Calculated properties

Formula, Symmetry, Method, Result
Sc2Fe3Cu, P63/mmc, r²SCAN + spin-orbit coupling, Sc orbital moment for magnetization along the c axis -0.001 Bohr magnetons; Cu orbital moment for magnetization along the c axis 0.012 Bohr magnetons; orbital contribution to the Sc magnetic moment with spins oriented along the a axis -0.004 Bohr magnetons; orbital contribution to the Cu magnetic moment with spins oriented along the a axis 0.015 Bohr magnetons
Zr5Mn4Ni, P4/mmm, r²SCAN + spin-orbit coupling, Ni orbital moment for magnetization along the c axis 0.020 Bohr magnetons; orbital contribution to the Ni magnetic moment with spins oriented along the a axis 0.027 Bohr magnetons
orthorhombic FeSc2Zr, Imm2, r²SCAN + spin-orbit coupling, orbital contribution to the Zr magnetic moment with spins oriented along the a axis -0.006 Bohr magnetons
cubic Fe4MgMo, F-43m, r²SCAN + spin-orbit coupling, orbital contribution to the Mo magnetic moment with spins oriented along the a axis -0.005 Bohr magnetons; orbital contribution to the Fe magnetic moment with spins oriented along the a axis 0.042 Bohr magnetons
orthorhombic MnNbP, Pnma, r²SCAN + spin-orbit coupling, Nb orbital moment for magnetization along the c axis 0.003 Bohr magnetons; orbital contribution to the Nb magnetic moment with spins oriented along the a axis -0.003 Bohr magnetons
Ni3In, P63/mmc, r²SCAN + spin-orbit coupling, m_orb(Ni) for M ∥ [210] 0.028 Bohr magnetons
hexagonal AsMnPd, P-62m, r²SCAN + spin-orbit coupling, Pd orbital moment for magnetization along the c axis 0.010 Bohr magnetons
cubic CuMnNiZn, F-43m, r²SCAN + spin-orbit coupling, orbital contribution to the Mn magnetic moment with spins oriented along the a axis 0.009 Bohr magnetons; orbital contribution to the Ni magnetic moment with spins oriented along the a axis 0.028 Bohr magnetons; orbital contribution to the Cu magnetic moment with spins oriented along the a axis 0.006 Bohr magnetons